First-principles data

According to DFT (LDA), Mn2Au5 (C2/m, monoclinic) (ferromagnetically ordered) has a total magnetic moment per atom of 1.1 μB/atom.
At the r2SCAN+rVV10 level, Ba2SiSe4 (P2_1/m, monoclinic) shows a pressure coefficient of the band gap dE_g/dP of -25.2 meV/GPa, a calculated band gap volume deformation potential of 0.78 eV, a calculated slope of the minimum direct gap vs. ln(V/V0) of 0.78 eV and a bulk modulus of elasticity of 31.0 GPa.
At the r2SCAN+rVV10 level, NaCl-type tin(II) sulfide shows a calculated density of 5.19 g/cm³, an energy of cohesion of 3.70 eV/atom and a Fermi-level density of states of 0.01 per eV per atom. Experimentally, SnS (Pnma) has a density of 5.08 g/cm³ (288 to 298 K) and a cohesive energy of 682 kJ/mol (heats of formation).
According to hybrid DFT (HSE06), microcline (KAlSi3O8) has a calculated direct band gap of 6.92 eV and a calculated Eg (with SOC) of 6.87 eV.
According to hybrid DFT (HSE06), Pb2SSe2Te (P3m1, trigonal) has a density of states within about 0.2 eV of the Fermi energy of 0.124 states/eV per atom.
At the DFT (r2SCAN) level, Pt migration by the interstitial mechanism in LaAlO3 (R-3c) (rhombohedral, charge +2) shows a 3D migration barrier of 3.77 eV.
According to DFT (r2SCAN), pyrite-type ruthenium diselenide(111) (3 Se termination above Se, from the bulk band edges) has a VBM depth below vacuum of 6.1 eV.
At the hybrid DFT (HSE06) level, LiAg2NpCl8 (P2/m) shows a calculated direct band gap of 0.16 eV.